## orthorhombic CaNi2Si (space group Pmma)
GGA-PBEsol results
remark: the magnetic order is undecided
magnetic moment: 0.9 μB per formula unit

## monoclinic Ba2FeHg2F10 (space group C2/m)
PBE+U results
remark: another spin order may be lower
total magnetic moment per formula unit: 4.00 μB

## tetragonal FeOsO4 (space group P-421m)
r2SCAN+U results
net moment per formula unit: 0.00 μB

## Sr3Cr2O6 (space group I4/mmm)
r2SCAN+U results
remark: the magnetic order is undecided
magnetic moment: 0.00 μB/formula unit

## tetragonal Al2RuO6 (space group P42/mnm)
r²SCAN results
net magnetic moment: 2.00 μB per formula unit

## tetragonal Na3CaCoFe3O8 (space group P-4)
r²SCAN results
total magnetic moment: 2.00 μB per formula unit

## La3ZrN4 (space group C2/c)
r²SCAN results
magnetic moment: 0.00 μB per formula unit

## Y5RhAu9 (space group I4mm)
r²SCAN results
M_tot per f.u.: 0.00 μB